Within PBEsol+DMFT, Pd₃Pt₃Ge₈ (Pm, monoclinic) (Pm order with 75% unlike pairs) is found to have a Sommerfeld coefficient of 10.89 mJ/(mol K²).

Within PBEsol+DMFT, PdTeSe (P3m1) is found to have a Sommerfeld coefficient of 3.051 mJ/(mol K²).

Co2Pt2Ni (Imm2) (-1.5% biaxial strain in the (001) plane) was studied in PBEsol+DMFT, where its Sommerfeld coefficient equals 78.25 mJ/(mol K²).

Within PBEsol+DMFT, Nb3MoN2 (P3m1) is found to have a Sommerfeld coefficient of 9.450 mJ/(mol K²).

Cr₂InC (P6₃/mmc, hexagonal) (on the lattice of V2InC) was studied in PBEsol+DMFT, where its Sommerfeld coefficient equals 18.552 mJ/(mol K²).

MgHfPd₂ (Fm3̄m, cubic) (+2% biaxial strain in the (111) plane) was studied in PBEsol+DMFT, where its Sommerfeld coefficient equals 5.700 mJ/(mol K²).

Heusler NbCo2Al (Fm-3m) was studied in PBEsol+DMFT, where its Sommerfeld coefficient equals 25.520 mJ/(mol K²).

NiBr₃ (R3̄c, rhombohedral) was studied in PBEsol+DMFT, where its Sommerfeld coefficient equals 9.776 mJ/(mol K²).

Within PBEsol+DMFT, Nb₃As (Pm3̄n, cubic) is found to have a Sommerfeld coefficient of 4.076 mJ/(mol K²).

ordered Ta₁.₅Nb₀.₅Re (P4/mmm, tetragonal) was studied in PBEsol+DMFT, where its Sommerfeld coefficient equals 2.907 mJ/(mol K²).

Within PBEsol+DMFT, cobalt carbodiimide (CoCN₂) (P6₃/mmc, hexagonal) is found to have a Sommerfeld coefficient of 4.688 mJ/(mol K²).

Within PBEsol+DMFT, Sc₈Fe₃RuPd₄ (I4/mmm, tetragonal) (at 12 GPa) is found to have a Sommerfeld coefficient of 10.62 mJ/(mol K²).